First-principles data

- HfSnS2Te2 (space group P3m1, No. 156): vdW-DF unit cell volume (Z = 1) 179.2 Å³, volume per atom 29.87 Å³
- tetragonal lead titanate: BLYP unit cell volume 74.28 Å³, number of atoms in the cell 5, volume per atom 14.86 Å³
- IrSb2 (space group P21/c): r²SCAN+rVV10 unit cell volume 265.6 Å³, number of atoms in the cell 12
- ZrNiGe4 (space group P4/mmm, No. 123): MACE-MPA-0 (machine-learned potential) (remark: doubtful: it relaxed to a cell whose proportions differ from the given one's by over 8%) unit cell volume 111.8 Å³, number of atoms in the cell 6, volume per atom 18.64 Å³
- Lu2Ni12As7 (space group P-6, No. 174): r2SCAN unit cell volume (21 atoms) 280.3 Å³, volume per atom 13.35 Å³
- TlCuSc2Se4 (space group R3m, No. 160): r2SCAN unit cell volume (hexagonal axes, Z = 3) 565.0 Å³, volume per atom 23.54 Å³
- CoGeS (space group Pbca, No. 61): r2SCAN unit cell volume (24 atoms) 340.6 Å³
- Sc2Cd6SnC (space group R3m, No. 160): r2SCAN unit cell volume (hexagonal axes) 627.9 Å³, number of atoms in the cell 30
- BaGeO3 (space group P212121): PBEsol unit cell volume (Z = 4) 334.6 Å³
- BaZnO2 (space group P3121): HSE06 unit cell volume 202.0 Å³, number of formula units Z 3
- 2H delafossite silver aluminate: PET-OMat-S (machine-learned potential) unit cell volume (8 atoms) 90.87 Å³
- SrCa3O4 (space group Pm-3m, No. 221): r2SCAN unit cell volume 117.7 Å³, number of formula units Z 1, volume per atom 14.72 Å³